Simulation summary

Mg2Ni3Al [R-3m] by r²SCAN → conventional cell volume (hexagonal axes) 244.1 Å³, number of formula units Z 3
SnNbGe2 [Pmc21] by HSE → conventional cell volume (8 atoms) 154.9 Å³
Au3Ag [P-6m2] by EAM (force field) → conventional cell volume 67.86 Å³, number of formula units Z 1, volume per atom 16.96 Å³
NiAs-type MgS [P63/mmc] by r²SCAN+rVV10 → conventional cell volume 70.20 Å³, number of atoms in the cell 4
Sb2Se3 [P31m] by optB86b-vdW → conventional cell volume (Z = 1) 163.1 Å³
CuAl2-type CuIn2 [I4/mcm] by PET-OMat-S (machine-learned potential) → conventional cell volume 244.8 Å³, number of atoms in the cell 12
Ba8Sn3GeP8 [P1] by r²SCAN → conventional cell volume 631.0 Å³, number of atoms in the cell 20, volume per atom 31.55 Å³
V3Se5 [P63/mmc] by r²SCAN+rVV10 → conventional cell volume (16 atoms) 322.2 Å³
Ga8AsP3Sb4 [C2] by PET-OMAD-S (machine-learned potential) → conventional cell volume 774.0 Å³, number of formula units Z 2
ZrNbSb [I4/mmm] by GGA-PBEsol → conventional cell volume 247.1 Å³, number of formula units Z 4
WAu7 [Im-3m] by GGA-PBE → conventional cell volume (16 atoms) 282.7 Å³
Mg3Co3MnO8 [R-3m] by PBE+U → conventional cell volume (hexagonal axes, Z = 3) 459.9 Å³
InGa2AlP2N2 [P2] by GGA-PBEsol → conventional cell volume 130.2 Å³, number of atoms in the cell 8, volume per atom 16.27 Å³
Zn3SeTe2 [P3m1] by rSCAN → conventional cell volume (6 atoms) 158.6 Å³
luzonite Cu3AsS4 by r²SCANh → conventional cell volume 289.4 Å³, number of formula units Z 2
SnSiFe6Ge4 [P6/mmm] by MACE-MPA-0 (machine-learned potential) → conventional cell volume 176.2 Å³, number of atoms in the cell 12
ordered ZnSe0.8S0.2 [R3m] by HSE → conventional cell volume (hexagonal axes, 30 atoms) 675.9 Å³
Ta2Ni3S8 [Pbam] by r²SCAN+rVV10 → conventional cell volume 472.4 Å³, number of formula units Z 2
Ta3WSeTe7 [R3m] by r²SCAN+rVV10 → conventional cell volume (hexagonal axes, Z = 3) 948.3 Å³, volume per atom 26.34 Å³
K2Ti5O8N2 [C2/m] by r²SCAN+rVV10 → conventional cell volume 411.4 Å³, number of formula units Z 2, volume per atom 12.10 Å³
NaBiTe2 [P4/mmm] by PET-OMat-S (machine-learned potential) → conventional cell volume 128.9 Å³, number of atoms in the cell 4
beryl (Be3Al2Si6O18) by RPBE → conventional cell volume 709.3 Å³, number of formula units Z 2
TiNb2Al [P4/mmm] by PET-OMAD-S (machine-learned potential) → conventional cell volume (4 atoms) 67.14 Å³
LaMnCo2 [R-3m] by GGA-PBEsol → conventional cell volume (hexagonal axes, 12 atoms) 204.1 Å³, volume per atom 17.01 Å³